Calculated properties

When the cesium rhodium selenide CsRh<sub>5</sub>Se<sub>8</sub> (space group C2/m, no. 12) is calculated with r2SCAN shifted to the HSE06 gap, the calculated absorption edge offset above E<sub>g</sub> is 0.49 eV, the direct-transition absorption onset at α = 10 × 10⁴ cm⁻¹ is 1.39 eV, the α<sub>dir</sub>(589 nm) is 61 per μm and the ideal solar cell efficiency for a 0.5 μm thick absorber with direct absorption only is 17.1 %.
When Sr3PbSe4 (space group Pmmm) is calculated with r2SCAN shifted to the HSE06 gap + SOC, the calculated absorption edge offset above E<sub>g</sub> is 0.05 eV, the direct-transition absorption onset at α = 10 × 10⁴ cm⁻¹ is 2.21 eV, the α<sub>dir</sub>(589 nm) is 2.2 per μm and the ideal solar cell efficiency for a 0.5 μm thick absorber with direct absorption only is 21.7 %.
We ran r2SCAN shifted to the HSE06 gap on LiSr<sub>3</sub>As<sub>2</sub>H (space group Pnma, no. 62) and found that its calculated absorption edge offset above E<sub>g</sub> is 0.16 eV, its direct-transition absorption onset at α = 10 × 10⁴ cm⁻¹ is 2.67 eV, its α<sub>dir</sub>(589 nm) is 0.00 per μm and its ideal solar cell efficiency for a 0.5 μm thick absorber with direct absorption only is 15.3 %.
We ran r2SCAN+rVV10 shifted to the HSE06 gap on Mg<sub>2</sub>Cd<sub>3</sub>TeS<sub>4</sub> (space group I-4m2, no. 119) and found that its calculated absorption edge offset above E<sub>g</sub> is 0.25 eV, its direct-transition absorption onset at α = 10 × 10⁴ cm⁻¹ is 3.62 eV, its α<sub>dir</sub>(589 nm) is 1.3 per μm and its ideal solar cell efficiency for a 0.5 μm thick absorber with direct absorption only is 17.8 %.
We ran r2SCAN shifted to the HSE06 gap on Na3MnOS3 (space group Cmc21) and found that its calculated absorption edge offset above E<sub>g</sub> is 0.05 eV, its direct-transition absorption onset at α = 10 × 10⁴ cm⁻¹ is 2.27 eV, its α<sub>dir</sub>(589 nm) is 7.5 per μm and its ideal solar cell efficiency for a 0.5 μm thick absorber with direct absorption only is 25.6 %.
When the potassium cadmium tin germanide K<sub>4</sub>Cd<sub>2</sub>SnGe (space group Amm2, no. 38) is calculated with r2SCAN shifted to the HSE06 gap, the calculated absorption edge offset above E<sub>g</sub> is 0.33 eV, the direct-transition absorption onset at α = 10 × 10⁴ cm⁻¹ is 1.60 eV, the α<sub>dir</sub>(589 nm) is 49 per μm and the ideal solar cell efficiency for a 0.5 μm thick absorber with direct absorption only is 5.5 %.
We ran r2SCAN shifted to the HSE06 gap on the calcium thorium nitride CaThN<sub>2</sub> (space group I4<sub>1</sub>/amd, no. 141) and found that its calculated absorption edge offset above E<sub>g</sub> is 0.50 eV, its direct-transition absorption onset at α = 10 × 10⁴ cm⁻¹ is 2.88 eV, its α<sub>dir</sub>(589 nm) is 0.92 per μm and its ideal solar cell efficiency for a 0.5 μm thick absorber with direct absorption only is 16.1 %.
When the yttrium copper tin telluride YCuSnTe<sub>3</sub> (space group P2<sub>1</sub>/m, no. 11) is calculated with r2SCAN+rVV10 shifted to the HSE06 gap, the calculated absorption edge offset above E<sub>g</sub> is 0.73 eV, the direct-transition absorption onset at α = 10 × 10⁴ cm⁻¹ is 1.93 eV, the α<sub>dir</sub>(589 nm) is 18 per μm and the ideal solar cell efficiency for a 0.5 μm thick absorber with direct absorption only is 17.3 %.